First-principles data

[r2SCAN shifted to the HSE06 gap] Ba₂(HF)₃(AsF₆)(BF₄)₂F (space group P6₃/mmc, no. 194): long-wavelength index of refraction = 1.37, clamped-ion dielectric permittivity ε(∞) = 1.88, refractive index at 589 nm = 1.38, optical birefringence (λ → ∞) = 0.010, birefringence value (Δn) at λ = 589 nm = 0.011, Abbe value = 120
[r2SCAN+rVV10 shifted to the HSE06 gap] B1 cesium chloride: long-wavelength index of refraction = 1.58, clamped-ion dielectric permittivity ε(∞) = 2.48, refractive index at 589 nm = 1.59, Abbe value = 49, optical absorption edge at 1 μm⁻¹ (direct transitions only) = 6.33 eV, calculated onset–gap separation (E_onset − E_gap) = 0.08 eV [observed: refractive index = 1.534 (B1, at 589 nm, high-temperature form); CsCl (Pm-3m): electronic permittivity = 2.62 (square of refractive index)]
[r2SCAN+U shifted to the HSE06 gap] SrCo2F6 (space group P-31m): long-wavelength index of refraction = 1.47, clamped-ion dielectric permittivity ε(∞) = 2.17, refractive index at 589 nm = 1.48, optical birefringence (λ → ∞) = 0.018, birefringence value (Δn) at λ = 589 nm = 0.019, Abbe value = 78
[r2SCAN+rVV10 shifted to the HSE06 gap] RbLaUS₄ (space group Imma, no. 74): long-wavelength index of refraction = 2.07, clamped-ion dielectric permittivity ε(∞) = 4.27, refractive index at 589 nm = 2.16, optical birefringence (λ → ∞) = 0.092, birefringence value (Δn) at λ = 589 nm = 0.153, optical absorption edge at 1 μm⁻¹ (direct transitions only) = 2.77 eV
[r2SCAN+rVV10 shifted to the HSE06 gap] C8H5BF3IO4 (space group P-1): long-wavelength index of refraction = 1.78, clamped-ion dielectric permittivity ε(∞) = 3.17, refractive index at 589 nm = 1.82, optical birefringence (λ → ∞) = 0.421, birefringence value (Δn) at λ = 589 nm = 0.467, Abbe value = 25
[r2SCAN+rVV10 shifted to the HSE06 gap] RbNpI₂Br₆ (space group P-1, no. 2): long-wavelength index of refraction = 2.29, clamped-ion dielectric permittivity ε(∞) = 5.26, refractive index at 589 nm = 2.51, optical birefringence (λ → ∞) = 0.502, birefringence value (Δn) at λ = 589 nm = 1.364, optical absorption edge at 1 μm⁻¹ (direct transitions only) = 1.15 eV
[r2SCAN+rVV10 shifted to the HSE06 gap] Na3LaAc2S6 (space group C2/m): long-wavelength index of refraction = 2.18, clamped-ion dielectric permittivity ε(∞) = 4.76, refractive index at 589 nm = 2.28, optical birefringence (λ → ∞) = 0.105, birefringence value (Δn) at λ = 589 nm = 0.122, Abbe value = 16
[r2SCAN+rVV10 shifted to the HSE06 gap] C₁₀H₁₁NO₈Zn (space group P2₁, no. 4): long-wavelength index of refraction = 1.77, clamped-ion dielectric permittivity ε(∞) = 3.13, refractive index at 589 nm = 1.82, optical birefringence (λ → ∞) = 0.138, birefringence value (Δn) at λ = 589 nm = 0.164, Abbe value = 21
[r2SCAN+rVV10 shifted to the HSE06 gap] C₂₂H₃₄MnN₆O₁₂ (space group P-1, no. 2): long-wavelength index of refraction = 1.66, clamped-ion dielectric permittivity ε(∞) = 2.76, refractive index at 589 nm = 1.69, optical birefringence (λ → ∞) = 0.184, birefringence value (Δn) at λ = 589 nm = 0.218, optical absorption edge at 1 μm⁻¹ (direct transitions only) = 2.73 eV
[r2SCAN shifted to the HSE06 gap] NiAsF (space group P2₁, no. 4): long-wavelength index of refraction = 4.24, clamped-ion dielectric permittivity ε(∞) = 18.0, refractive index at 589 nm = 4.66, optical birefringence (λ → ∞) = 1.808, birefringence value (Δn) at λ = 589 nm = 2.591, optical absorption edge at 1 μm⁻¹ (direct transitions only) = 1.09 eV
[r2SCAN+rVV10 shifted to the HSE06 gap] KSrPS₄ (space group Pnma, no. 62): long-wavelength index of refraction = 2.04, clamped-ion dielectric permittivity ε(∞) = 4.16, refractive index at 589 nm = 2.10, optical birefringence (λ → ∞) = 0.012, birefringence value (Δn) at λ = 589 nm = 0.015, Abbe value = 23
[r2SCAN+rVV10 shifted to the HSE06 gap] SrAs₂Se₄ (space group P1, no. 1): long-wavelength index of refraction = 2.89, clamped-ion dielectric permittivity ε(∞) = 8.36, refractive index at 589 nm = 3.51, optical birefringence (λ → ∞) = 0.509, birefringence value (Δn) at λ = 589 nm = 0.867, optical absorption edge at 1 μm⁻¹ (direct transitions only) = 1.70 eV
[r2SCAN shifted to the HSE06 gap] Li4CdO3 (space group R-3m): long-wavelength index of refraction = 1.81, clamped-ion dielectric permittivity ε(∞) = 3.27, refractive index at 589 nm = 1.84, optical birefringence (λ → ∞) = 0.023, birefringence value (Δn) at λ = 589 nm = 0.026, Abbe value = 32
[r2SCAN shifted to the HSE06 gap] Ti₂NiPdGe₂ (space group Pm, no. 6): long-wavelength index of refraction = 4.46, clamped-ion dielectric permittivity ε(∞) = 19.9, refractive index at 589 nm = 5.65, optical birefringence (λ → ∞) = 0.073, birefringence value (Δn) at λ = 589 nm = 0.477, optical absorption edge at 1 μm⁻¹ (direct transitions only) = 1.37 eV
[r2SCAN+rVV10 shifted to the HSE06 gap] Ag₂ZnAuCl₆ (space group P1, no. 1): long-wavelength index of refraction = 2.07, clamped-ion dielectric permittivity ε(∞) = 4.27, refractive index at 589 nm = 1.93, optical birefringence (λ → ∞) = 0.395, birefringence value (Δn) at λ = 589 nm = 0.608, optical absorption edge at 1 μm⁻¹ (direct transitions only) = 1.74 eV
[r2SCAN+rVV10 shifted to the HSE06 gap] NdSe2 (space group P21/c): long-wavelength index of refraction = 3.44, clamped-ion dielectric permittivity ε(∞) = 11.9, refractive index at 589 nm = 4.37, optical birefringence (λ → ∞) = 1.006, birefringence value (Δn) at λ = 589 nm = 1.847, optical absorption edge at 1 μm⁻¹ (direct transitions only) = 1.77 eV
[r2SCAN+rVV10 shifted to the HSE06 gap] Cs2Rb2OI2 (space group I4/mmm): long-wavelength index of refraction = 1.73, clamped-ion dielectric permittivity ε(∞) = 2.98, refractive index at 589 nm = 1.77, optical birefringence (λ → ∞) = 0.072, birefringence value (Δn) at λ = 589 nm = 0.098, optical absorption edge at 1 μm⁻¹ (direct transitions only) = 3.12 eV
[r2SCAN shifted to the HSE06 gap] MgBe2H6 (space group Ibam): long-wavelength index of refraction = 1.68, clamped-ion dielectric permittivity ε(∞) = 2.83, refractive index at 589 nm = 1.71, optical birefringence (λ → ∞) = 0.035, birefringence value (Δn) at λ = 589 nm = 0.039, Abbe value = 34
[r2SCAN+rVV10 shifted to the HSE06 gap] C₂H₆AlBr₃Te (space group Pbcm, no. 57): long-wavelength index of refraction = 1.82, clamped-ion dielectric permittivity ε(∞) = 3.30, refractive index at 589 nm = 1.86, optical birefringence (λ → ∞) = 0.048, birefringence value (Δn) at λ = 589 nm = 0.047, Abbe value = 29
[r2SCAN shifted to the HSE06 gap] Sr₂Bi₄Ti₅O₁₈ (space group P1, no. 1): long-wavelength index of refraction = 2.28, clamped-ion dielectric permittivity ε(∞) = 5.21, refractive index at 589 nm = 2.36, optical birefringence (λ → ∞) = 0.043, birefringence value (Δn) at λ = 589 nm = 0.050, Abbe value = 24
[r2SCAN+rVV10 shifted to the HSE06 gap] TlSbP₂Se₆ (space group P2₁, no. 4): long-wavelength index of refraction = 3.01, clamped-ion dielectric permittivity ε(∞) = 9.04, refractive index at 589 nm = 3.56, optical birefringence (λ → ∞) = 0.266, birefringence value (Δn) at λ = 589 nm = 0.437, optical absorption edge at 1 μm⁻¹ (direct transitions only) = 2.24 eV
[r2SCAN+U+rVV10 shifted to the HSE06 gap] CsCeCo2Br8 (space group R-3): long-wavelength index of refraction = 1.76, clamped-ion dielectric permittivity ε(∞) = 3.10, refractive index at 589 nm = 1.79, optical birefringence (λ → ∞) = 0.022, birefringence value (Δn) at λ = 589 nm = 0.025, Abbe value = 40
[r2SCAN+rVV10 shifted to the HSE06 gap] Rb₃AcPu₂S₆ (space group C2/m, no. 12): long-wavelength index of refraction = 2.08, clamped-ion dielectric permittivity ε(∞) = 4.33, refractive index at 589 nm = 2.17, optical birefringence (λ → ∞) = 0.156, birefringence value (Δn) at λ = 589 nm = 0.214, optical absorption edge at 1 μm⁻¹ (direct transitions only) = 2.72 eV
[r2SCAN shifted to the HSE06 gap with spin–orbit coupling] Rb₂AcBiSe₄ (space group P2/m, no. 10): long-wavelength index of refraction = 2.59, clamped-ion dielectric permittivity ε(∞) = 6.71, refractive index at 589 nm = 3.16, optical birefringence (λ → ∞) = 0.258, birefringence value (Δn) at λ = 589 nm = 0.642, optical absorption edge at 1 μm⁻¹ (direct transitions only) = 2.10 eV
[r2SCAN+U shifted to the HSE06 gap] Mg2MnTaO6 (space group P21/m): long-wavelength index of refraction = 2.09, clamped-ion dielectric permittivity ε(∞) = 4.37, refractive index at 589 nm = 2.17, optical birefringence (λ → ∞) = 0.084, birefringence value (Δn) at λ = 589 nm = 0.131, optical absorption edge at 1 μm⁻¹ (direct transitions only) = 2.82 eV
[r2SCAN+rVV10 shifted to the HSE06 gap] C₁₀H₁₀N₄O (space group P-1, no. 2): long-wavelength index of refraction = 1.86, clamped-ion dielectric permittivity ε(∞) = 3.46, refractive index at 589 nm = 1.93, optical birefringence (λ → ∞) = 0.565, birefringence value (Δn) at λ = 589 nm = 0.662, Abbe value = 16
[r2SCAN+U shifted to the HSE06 gap] Ag₂NiGaF₈ (space group P2/m, no. 10): long-wavelength index of refraction = 2.27, clamped-ion dielectric permittivity ε(∞) = 5.17, refractive index at 589 nm = 1.71, optical birefringence (λ → ∞) = 1.513, birefringence value (Δn) at λ = 589 nm = 0.874, optical absorption edge at 1 μm⁻¹ (direct transitions only) = 0.74 eV
[r2SCAN shifted to the HSE06 gap] K₂Pb(SeO₄)₂ (space group R-3m, no. 166): long-wavelength index of refraction = 1.79, clamped-ion dielectric permittivity ε(∞) = 3.21, refractive index at 589 nm = 1.82, optical birefringence (λ → ∞) = 0.004, birefringence value (Δn) at λ = 589 nm = 0.002, Abbe value = 41
[r2SCAN+U shifted to the HSE06 gap] FeSe₂O₅ (space group C2/c, no. 15): long-wavelength index of refraction = 1.99, clamped-ion dielectric permittivity ε(∞) = 3.97, refractive index at 589 nm = 2.06, optical birefringence (λ → ∞) = 0.251, birefringence value (Δn) at λ = 589 nm = 0.287, Abbe value = 18
[r2SCAN+rVV10 shifted to the HSE06 gap] RbCl₃ (space group Pnma, no. 62): long-wavelength index of refraction = 1.91, clamped-ion dielectric permittivity ε(∞) = 3.65, refractive index at 589 nm = 2.00, optical birefringence (λ → ∞) = 0.562, birefringence value (Δn) at λ = 589 nm = 0.679, Abbe value = 13
[r2SCAN+U shifted to the HSE06 gap] FeV3Sb2(PO4)6 (space group P1): long-wavelength index of refraction = 1.82, clamped-ion dielectric permittivity ε(∞) = 3.31, refractive index at 589 nm = 1.88, optical birefringence (λ → ∞) = 0.086, birefringence value (Δn) at λ = 589 nm = 0.116, optical absorption edge at 1 μm⁻¹ (direct transitions only) = 2.44 eV
[r2SCAN+U shifted to the HSE06 gap] NaCr₂MoF₈ (space group C2/m, no. 12): long-wavelength index of refraction = 1.53, clamped-ion dielectric permittivity ε(∞) = 2.36, refractive index at 589 nm = 1.55, optical birefringence (λ → ∞) = 0.029, birefringence value (Δn) at λ = 589 nm = 0.034, Abbe value = 34